DFT results

Within r²SCAN+rVV10, amorphous Ta65Al35 oxide (remark: a learned potential made the glass) is found to have a vibrational entropy at 300 K of 2.25 k_B per atom and a ZPE of 77.2 meV atom⁻¹.